DFT results

crystal & space group & system & experiment & method & result \\
\hline
Zr2Mo3Cr intermetallic & R-3m, no. 166 & - & - & DFT-r2SCAN & E_hull 35 meV per atom; E_coh per atom 5.36 eV per atom; total DOS at the Fermi energy 0.56 per eV per atom; unenhanced Sommerfeld coefficient γ 7.92 mJ/(mol K²); ρ 8.16 g/cm³ \\
CuMnBr5 & C2/c & - & - & r2SCAN+U+rVV10 & E_hull 88 meV per atom; total DOS at the Fermi energy 0.35 per eV per atom; unenhanced Sommerfeld coefficient γ 5.74 mJ/(mol K²); ρ 4.57 g/cm³ \\
otavite (CdCO3) & R-3c, no. 167 & at a pressure of 3 GPa & CdCO3 (R-3c) at ambient pressure: linear thermal expansion coefficient -2.13 10⁻⁶/K (along a), heat capacity 82.4 J/(mol K) (298 K), standard entropy 105 J/(mol K) (298 K) & DFT-r2SCAN & minimum optical phonon frequency ω_min at the Γ point (imaginary modes negative) 77.22 cm^-1; average linear thermal expansion coefficient at 300 K 5.844 ×10⁻⁶ K⁻¹; mean Gruneisen parameter ⟨γ⟩ (300 K) 0.834; heat capacity at constant pressure (300 K) 80.00 J/(mol K); 298.15 K entropy 94.45 J/(mol K) \\
ScZrMnCo3 & R3m & - & - & DFT-r2SCAN & E_hull 43 meV per atom; E_coh per atom 4.78 eV per atom; total DOS at the Fermi energy 0.68 per eV per atom; unenhanced Sommerfeld coefficient γ 9.60 mJ/(mol K²); ρ 7.15 g/cm³ \\
CaYCo2Si & Imm2 & on the lattice of CaYCo2Ga & - & PBEsol+DMFT & Sommerfeld coefficient 18.850 mJ/(mol K²) \\
strontium calcium selenide SrCa5Se6 & C2/m, no. 12 & - & - & r2SCAN+rVV10 & constant-volume heat capacity (Cv, 50 K) 94 J/(mol K); constant-volume heat capacity (Cv, 100 K) 206 J/(mol K); constant-volume heat capacity (Cv, 200 K) 270 J/(mol K); constant-volume heat capacity (Cv, 298 K) 286 J/(mol K); constant-volume heat capacity (Cv, 600 K) 296 J/(mol K); constant-volume heat capacity (Cv, 1000 K) 298 J/(mol K) \\
chromium ruthenium phosphide CrRu3P2 & Pmc21, no. 26 & - & - & DFT-r2SCAN & E_hull 23 meV per atom; E_coh per atom 5.38 eV per atom; total DOS at the Fermi energy 0.57 per eV per atom; unenhanced Sommerfeld coefficient γ 8.10 mJ/(mol K²); ρ 8.76 g/cm³ \\
CaAgGa2 intermetallic & Cmcm, no. 63 & - & - & DFT-r2SCAN & E_hull 32 meV per atom; E_coh per atom 3.08 eV per atom; total DOS at the Fermi energy 0.28 per eV per atom; unenhanced Sommerfeld coefficient γ 2.64 mJ/(mol K²); ρ 5.97 g/cm³ \\
hafnium zirconium gold carbide HfZrAuC & R3m, no. 160 & - & - & DFT-r2SCAN & E_hull 104 meV per atom; E_coh per atom 6.52 eV per atom; total DOS at the Fermi energy 0.46 per eV per atom; unenhanced Sommerfeld coefficient γ 4.32 mJ/(mol K²); ρ 11.89 g/cm³; spin-orbit-corrected formation energy per atom -0.761 eV per atom \\
TiAl2 intermetallic & Pmmn, no. 59 & (010) slab, 3.7 Å thin film & - & PBEsol+DMFT & Sommerfeld coefficient 12.570 mJ/(mol K²) \\
TiMo3 intermetallic & P4/mmm, no. 123 & - & - & PET-OMAD-S (machine-learned potential) & minimum optical phonon frequency ω_min at the Γ point (imaginary modes negative) 179.4 cm^-1; average linear thermal expansion coefficient at 300 K 6.272 ×10⁻⁶ K⁻¹; basal-plane linear expansion coefficient α_⊥ at 300 K 6.701 ×10⁻⁶ K⁻¹; linear expansion coefficient α_∥c at 300 K 5.416 ×10⁻⁶ K⁻¹; mean Gruneisen parameter ⟨γ⟩ (300 K) 1.589; heat capacity at constant pressure (300 K) 93.16 J/(mol K) \\
W5Sb4 & I4/m & - & - & DFT-r2SCAN & E_hull 382 meV per atom; E_coh per atom 5.18 eV per atom; total DOS at the Fermi energy 0.52 per eV per atom; unenhanced Sommerfeld coefficient γ 11.16 mJ/(mol K²); ρ 13 g/cm³; spin-orbit-corrected formation energy per atom 0.403 eV per atom \\